Computed values

At the GGA-PBEsol level, CaAu2GaAl (I-4m2) shows a unit-cell volume of 199.4 Å³ and a number of formula units Z of 2.
According to r²SCAN, trigonal Cu₆Ru₆NbIr₃ intermetallic (P3m1, no. 156) has a unit cell volume of 214.7 Å³, a number of formula units Z of 1 and a volume per atom of 13.42 Å³.
According to r2SCAN+rVV10, tetragonal cesium tin sulfide Cs₄SnS₄ (P4₂/nmc, no. 137) has a unit cell volume (18 atoms) of 682.2 Å³ and a volume per atom of 37.90 Å³.
At the r²SCAN level, CuAgSbO3 (Pc) shows a unit-cell volume of 323.1 Å³ and a number of formula units Z of 4.
According to MACE-MPA-0 (machine-learned potential), tetragonal CeCo₂GeSi (I4mm, no. 107) has a cell volume V (10 atoms) of 158.0 Å³ and a volume per atom of 15.80 Å³.
According to GGA-PBEsol, rhombohedral Mg₂Pb₂TeSe₃ (R3m, no. 160) has a cell volume V (hexagonal axes) of 811.1 Å³, a number of formula units Z of 3 and a volume per atom of 33.80 Å³.
According to GGA-PBEsol, rhombohedral strontium gold phosphide SrAu₄P₂ (R3̄m, no. 166) has a volume of the conventional unit cell (hexagonal axes) of 404.2 Å³, a number of formula units Z of 3 and a volume per atom of 19.25 Å³.
At the r²SCAN level, LaCoNi2Ga4 (R-3m) shows a unit cell volume (hexagonal axes, 24 atoms) of 384.7 Å³ and a volume per atom of 16.03 Å³.
At the r²SCAN level, trigonal yttrium monoaluminate (YAlO₃) (P3m1, no. 156) shows a cell volume V (Z = 1) of 60.99 Å³ and a volume per atom of 12.20 Å³.
At the GGA-PBE level, zinc-blende GaSb (F-43m) shows a conventional cell volume of 239.1 Å³, a number of formula units Z of 4 and a volume per atom of 29.89 Å³.
According to PET-OMAD-S (machine-learned potential), rhombohedral magnesium cadmium selenide MgCdSe₂ (R3m, no. 160) has a unit cell volume (hexagonal axes) of 325.8 Å³ and a number of formula units Z of 3.
At the revPBE level, 6R-calcium disilicide shows a cell volume V (hexagonal axes, 18 atoms) of 400.8 Å³.
At the MACE-MPA-0 (machine-learned potential) level, cubic nickel indium oxide Ni₆InO₈ (Fm3̄m, no. 225) shows a unit cell volume of 794.4 Å³, a number of formula units Z of 4 and a volume per atom of 13.24 Å³.
According to r²SCAN, Zn3MoN4 (Pmn21) has a cell volume (Z = 2) of 193.6 Å³.
At the MACE-MPA-0 (machine-learned potential) level, hexagonal Zr₂In intermetallic (P6₃/mmc, no. 194) shows a unit-cell volume of 134.1 Å³ and a number of formula units Z of 2.
At the GGA-PBEsol level, orthorhombic cadmium zinc oxide CdZn₄O₅ (Imm2, no. 44) shows a volume of the unit cell of 252.1 Å³ and a number of atoms in the cell of 20.
At the PBE+U level, triclinic rubidium nickel zinc fluoride Rb₂NiZn₃F₁₀ (P1̄, no. 2) shows a unit cell volume (Z = 1) of 249.9 Å³ and a volume per atom of 15.62 Å³.
According to GGA-PBE, Nb₂AlC MAX phase has a unit-cell volume (8 atoms) of 117.2 Å³ and a volume per atom of 14.65 Å³.
At the r2SCAN+rVV10 level, monoclinic Sn₆P₂Se₃S (C2/m, no. 12) shows a unit cell volume (24 atoms) of 581.5 Å³ and a volume per atom of 24.23 Å³.
According to HSE, tetragonal calcium silver bismuth antimonide Ca₄Ag₄Bi₃Sb (I4mm, no. 107) has a cell volume V of 642.8 Å³, a number of formula units Z of 2 and a volume per atom of 26.78 Å³.
According to GGA-PBEsol, monoclinic Sc₂MoAlGa₂ intermetallic (C2/m, no. 12) has a volume of the conventional unit cell of 207.6 Å³ and a number of formula units Z of 2.
According to r²SCAN, triclinic copper molybdenum oxide Cu₂MoO₄ (P1̄, no. 2) has a unit cell volume of 197.3 Å³ and a number of formula units Z of 2.
At the GGA-PBEsol level, orthorhombic magnesium cadmium oxide Mg₄CdO₅ (Immm, no. 71) shows a volume of the conventional unit cell of 203.9 Å³ and a number of formula units Z of 2.
According to r²SCAN, monoclinic CuHg(SeO₃)₂ (P2₁/c, no. 14) has a unit cell volume (40 atoms) of 593.2 Å³.
At the PET-OMAD-S (machine-learned potential) level, In3GaSb4 (P-43m) shows a unit cell volume of 263.9 Å³, a number of atoms in the cell of 8 and a volume per atom of 32.99 Å³.
At the r²SCAN level, orthorhombic copper fluoride CuF₄ (Cmce, no. 64) shows a conventional cell volume of 235.8 Å³ and a number of formula units Z of 4.
At the MACE-MPA-0 (machine-learned potential) level, triclinic tantalum diphosphide (TaP₂) (P1̄, no. 2) shows a unit cell volume (Z = 2) of 95.94 Å³.
According to r²SCAN, trigonal vanadium molybdenum aluminum carbide VMo₄AlC₄ (P3m1, no. 156) has a volume of the unit cell (10 atoms) of 112.6 Å³.
At the r2SCAN+rVV10 level, rhombohedral strontium hafnium chloride SrHfCl₆ (R3̄, no. 148) shows a unit-cell volume (hexagonal axes, Z = 3) of 665.0 Å³ and a volume per atom of 27.71 Å³.
According to r²SCAN, epsilon-elemental iron has a unit cell volume (2 atoms) of 19.73 Å³ and a volume per atom of 9.865 Å³.
At the r2SCAN+rVV10 level, iridium (Ir) shows a unit cell volume of 56.89 Å³ and a number of atoms in the cell of 4.
At the GGA-PBE level, wolfram (W) shows a volume of the unit cell (2 atoms) of 32.20 Å³.